First-principles data

ordered W₀.₅Mo₁.₅O₃ (No. 146), temperature: 300
functional: r2SCAN+U
four-phonon scattering fraction for heat-carrying modes at room temperature from the Boltzmann transport equation with r2SCAN+U: 2.3 %
mean free path at which the normalized cumulative κ_ph reaches 0.5 at room temperature in r²SCAN+U BTE calculations: 95.2 nm
r2SCAN+U isotope effect P = κ_pure/κ_nat − 1 on the lattice thermal conductivity at room temperature: 1.9 %